Computed values

| formula | space group | method | result |
|---|---|---|---|
| KSiO2H | Cmcm | r²SCAN | unit-cell volume (Z = 4) 471.8 Å³ |
| CsKAl2Si2 | P4mm, #99 | r²SCAN | unit cell volume 169.9 Å³; number of formula units Z 1; volume per atom 28.32 Å³ |
| Hg3ZnS2Se2 | Cmm2, #35 | r²SCAN | conventional cell volume (16 atoms) 414.5 Å³; volume per atom 25.90 Å³ |
| InSnO3 | P-31m, #162 | r²SCAN | conventional cell volume (10 atoms) 171.4 Å³ |
| LuTi7V16O32 | I-42m, #121 | r2SCAN+U | conventional cell volume (112 atoms) 1250 Å³ |
| VSn4S10 | P-3m1 | rVV10 | conventional cell volume (15 atoms) 338.0 Å³ |
| ordered Mg0.5Zn0.5Rh | Fm-3m, #225 | r²SCAN | unit cell volume (16 atoms) 223.0 Å³ |
| α-nickel(II) sulfide | - | LDA | unit cell volume 49.34 Å³; number of formula units Z 2 |
| ordered GaP0.2As0.8 | R3m, #160 | GFN1-xTB (tight binding) | volume of the unit cell (hexagonal axes, 30 atoms) 710.4 Å³ |
| Mg2SiTe4 | Pnma, #62 | r2SCAN+rVV10 | unit-cell volume (Z = 4) 831.9 Å³; volume per atom 29.71 Å³ |
| CdZn3SeTeS2 | Pmm2 | r²SCAN | volume of the unit cell (8 atoms) 191.0 Å³ |
| Ge8H19AlCl2N2 | P21, #4 | HSE06+D3 | volume of the unit cell (64 atoms) 1031 Å³ |
| alpha-germanium nitride | - | PET-OMat-S (machine-learned potential) | volume of the conventional unit cell 357.6 Å³; number of formula units Z 4 |
| SrAlSi | P-6m2 | MACE-MPA-0 (machine-learned potential) | conventional cell volume (Z = 1) 73.70 Å³ |
| ZrTi2Nb | P4/mmm | r²SCAN | volume of the unit cell (Z = 1) 76.96 Å³ |
| ZnAl2P2I2 | R3m, #160 | rVV10 | unit cell volume (hexagonal axes, Z = 6) 1155 Å³ |